According to PET-OMat-S (machine-learned potential), Ge1 Mg1 Pd1 Sn1 Sr1 (C222<sub>1</sub>, orthorhombic) has an arithmetic mean of the Voigt and Reuss shear moduli of 25.40 GPa, an E<sub>Hill</sub> of 65.95 GPa, a highest Γ-point phonon frequency of the simulation cell of 275.1 cm^-1, a mixing enthalpy with respect to I-4m2 SrMgPdGe<sub>2</sub> and I-4m2 SrMgPdSn<sub>2</sub> of 3.319 meV/atom, an isotropic Poisson ratio (VRH) of 0.298 and a longitudinal wave velocity of the polycrystalline aggregate of 3.908 km/s.

At the PET-OMat-S (machine-learned potential) level, the point defect Ni<sub>Ru</sub> in La4 Ru1 Zn2 (C2/m, monoclinic) (substituted fraction x = 1/4) shows a ΔE<sub>sub</sub> of 0.28 eV.

At the r²SCAN with HSE06 band edges level, Se vacancy in CdZn4Se4S (Imm2) (site 4d at 0 0.3 0.27, in the growth that favours it most) (remark: further charges may be stable) shows a formation energy at the VBM for charge state +2 of -0.53 eV, a formation energy at the VBM for charge state +1 of 1.38 eV and a formation energy at the VBM for charge state 0 of 2.39 eV.

According to r2SCAN meta-GGA, HfTi5Zn4 (P4/mmm) has an avg. Bader charge (Hf) of -0.27 e, an avg. Bader charge (Ti) of 0.93 e and an avg. Bader charge (Zn) of -1.10 e.

According to r²SCAN+rVV10, Ge1 La8 S3 Se4 (R-3m, rhombohedral) has a mean atomic volume of 27.4 Å3/atom.

At the r2SCAN meta-GGA level, the point defect Zr<sub>Ru</sub> in Ru (substituted fraction x = 1/36) shows a lattice constant a of 2.715 angstrom, a c of 4.286 angstrom, a mean dopant-site bond length (CN = 12) of 2.742 angstrom and a change in average atomic volume of 1.442 %.

As measured, GeTe2 (phase not stated) has an optical gap of 0.84 eV (film, annealed at 80 °C, partly crystallised, Tauc plot). According to HSE06 hybrid DFT, GeTe2 (Ibam) has a calculated band gap with SOC of 0.00 eV.

According to r2SCAN meta-GGA, Ba1 O6 Pd1 Se1 (P312, trigonal) has a formation energy from the elements of -1.29 eV atom⁻¹.

At the r2SCAN meta-GGA level, As3 Ca2 Cu1 Pt4 (P-4m2, tetragonal) shows an average QTAIM atomic volume of Ca of 13.6 Å³, an average QTAIM atomic volume of Pt of 22.9 Å³, an average QTAIM atomic volume of Cu of 13.5 Å³ and an average QTAIM atomic volume of As of 18.0 Å³.

At the r2SCAN meta-GGA level, Al2 Se6 Zn3 (R3, rhombohedral) shows an effective mass of electrons of 0.18 m0.

According to r²SCAN+rVV10, Ge<sub>24</sub>Te<sub>14</sub>Se<sub>62</sub> glass (remark: a learned potential made the glass) has a density d of 4.38 g/cc.

According to DFT (PBEsol), the point defect Ag<sub>Cu</sub> in Cu2 Ge1 O4 (C2/c, monoclinic) (substituted fraction x = 1/8) (remark: doubtful: it relaxed to a cell whose proportions differ from the given one's by over 8%) has a net spin magnetic moment per cell of 1.917 μ_B and a maximum local spin moment of 0.565 μ_B.

At the r²SCAN+U level, O24 P7 V4 (P-1, triclinic) shows a magnetization of 0.19 T.

At the r²SCAN with HSE06 band edges level, the point defect Cr<sub>Sc</sub> in I1 Li2 O6 Sc1 (R3, rhombohedral) (chemical potentials set by the host's decomposition products) (remark: further charges may be stable) shows a formation energy at the VBM for charge state +2 of -0.99 eV and a formation energy at the VBM for charge state -2 of 10.13 eV.

According to HSE06 hybrid DFT, Te on Al's site in amorphous AlN (remark: this method missed its lab check in oxides; a learned potential made the glass; often inside a band) has a SD of vertical charge transition level from E<sub>VBM</sub> across defect sites (q: +2 → +3) of 0.25 eV and a SD of vertical charge transition level from E<sub>VBM</sub> across defect sites (q: +1 → 0) of 0.33 eV.

At the r2SCAN meta-GGA level, the point defect V<sub>Sr</sub> (q = 0) in C2 N2 S2 Sr1 (C2/c, monoclinic) (Sr-rich conditions) shows an E<sub>f</sub> of 9.03 eV.

At the r2SCAN meta-GGA level, the 121Sb Mössbauer spectrum of GdMo2SbO9 (C2/c) shows a Sb isomer shift relative to InSb of -3.78 mm/s, an antimony nuclear quadrupole coupling e²Qq of 17.49 mm/s, an antimony electric field gradient (V<sub>zz</sub>) of -39.9 ×10²¹ V/m² and a (V<sub>xx</sub> − V<sub>yy</sub>)/V<sub>zz</sub> at the Sb site of 0.04.

At the r²SCAN+rVV10 with HSE06 band edges level, the point defect Bi<sub>La</sub> in Bi2 La4 S9 (Pnma, orthorhombic) (growth environment most conducive to this defect, lattice site 4c (0.32, 0.25, 0.27)) (remark: further charges may be stable) shows a midgap formation energy of 0.20 eV.

At the r²SCAN+rVV10 level, PbGa2NpCl8 (P2/m) shows a lead electric field gradient (V<sub>zz</sub>) of 14.3 ×10²¹ V/m², a (V<sub>xx</sub> − V<sub>yy</sub>)/V<sub>zz</sub> at the Pb site of 0.99, a gallium electric field gradient (V<sub>zz</sub>) of 4.07 ×10²¹ V/m², a (V<sub>xx</sub> − V<sub>yy</sub>)/V<sub>zz</sub> at the Ga site of 0.47, a Ga quadrupolar coupling magnitude of 16.8 MHz and a Ga NQR frequency ν<sub>NQR</sub> (highest line) of 8.72 MHz.

At the r²SCAN+rVV10 level, Hg3CdTe4 (Pmn21) shows a phonon free energy F<sub>ph</sub>(50 K) of 13 meV/atom, a phonon free energy F<sub>ph</sub>(200 K) of -36 meV/atom, a phonon free energy F<sub>ph</sub>(298 K) of -86 meV/atom, a phonon free energy F<sub>ph</sub>(600 K) of -282 meV/atom and a phonon free energy F<sub>ph</sub>(1000 K) of -603 meV/atom.

At the r2SCAN meta-GGA level, Ac1 La5 N6 (C2/m, monoclinic) shows a splitting of the top two valence bands of 0.15 eV.

At the r2SCAN meta-GGA level, Ga1 Ni1 Pd2 (Fmmm, orthorhombic) shows a number of electrons in occupied 4d states per Pd atom of 9.3, a Pd 4d-band center vs. E<sub>F</sub> (occupied states) of -3.24 eV, a number of electrons in occupied 3d states per Ni atom of 8.8, a Ni 3d-band center vs. E<sub>F</sub> (occupied states) of -1.49 eV, a number of electrons in occupied 4s states per Ga atom of 1.2 and a Ga 4s-band center vs. E<sub>F</sub> (occupied states) of -7.09 eV.

According to PBEsol+DMFT, the point defect V<sub>C</sub> (q = 0) (next to 2 Fe) in C2 Fe1 Y2 (C2/m, monoclinic) (30-atom supercell) has a largest long-lived d-shell local moment in the paramagnetic state of 1.482 μ_B and a largest instantaneous d-shell moment m<sub>inst</sub> of 2.215 μ_B.

At the r²SCAN+rVV10 level, Br5 Pu1 Th1 (P2<sub>1</sub>/m, monoclinic) shows a Pu 5f-band center vs. E<sub>F</sub> (occupied states) of -1.02 eV, a number of electrons in occupied 4p states per Br atom of 5.2 and a Br 4p-band center vs. E<sub>F</sub> (occupied states) of -5.08 eV.